[r2SCAN+U] MnCl2F [C2/m]: energy above hull = 18 meV/atom, density = 2.93 g/cm³
[r²SCAN] MnTh2N4 [I4/mmm]: energy above hull = 0.0 meV/atom, cohesive energy = 6.39 eV/atom, density = 10.53 g/cm³, formation energy with spin-orbit coupling = -1.497 eV/atom
[r²SCAN] Rb2SiP4O13 [P-1]: energy above hull = 0.0 meV/atom, cohesive energy = 5.32 eV/atom, density = 3.15 g/cm³
[r2SCAN+U+rVV10] KLiFe2Cl8 [C2/m]: energy above hull = 29 meV/atom, density = 2.30 g/cm³